trigonal In₅GaP₆ in P31m by PET-OMAD-S (machine-learned potential) → unit cell volume 293.5 Å³, number of formula units Z 1, volume per atom 24.45 Å³
trigonal Nb₂Ti₃W₃N₈ in P3m1 by DFT (PBEsol) → unit cell volume 159.9 Å³, number of formula units Z 1
fcc In by DFT (PBE) → unit cell volume (4 atoms) 111.2 Å³
tetragonal Pb₃ZnS₄ in P4/mmm by HISS → unit cell volume 196.3 Å³, number of atoms in the cell 8
orthorhombic TaMo₃ in Pmma by DFT (PBE) → unit cell volume 130.6 Å³, number of formula units Z 2
orthorhombic Pd₃Se in Cmcm by DFT (r2SCAN) → unit cell volume (16 atoms) 266.6 Å³, volume per atom 16.66 Å³
arsenopyrite-type RuSbTe in P2₁/c by DFT (r2SCAN) → unit cell volume (Z = 4) 269.3 Å³
trigonal ordered SnW₀.₅Mo₀.₅S₄ in P3m1 by r²SCAN+rVV10 → unit cell volume 243.1 Å³, number of atoms in the cell 12
Ge3As4 in Fd-3m by hybrid DFT (HSE06) → unit cell volume 1236 Å³, number of formula units Z 8
monoclinic BeInAlSiN₄ in Pc by hybrid DFT (HSE06) → unit cell volume 165.1 Å³, number of formula units Z 2
trigonal Ga₅Al(BO₃)₆ in P3̄ by DFT (r2SCAN) → unit cell volume (30 atoms) 253.8 Å³, volume per atom 8.460 Å³
orthorhombic NiAsP in Pmn2₁ by DFT (r2SCAN) → unit cell volume (Z = 2) 89.88 Å³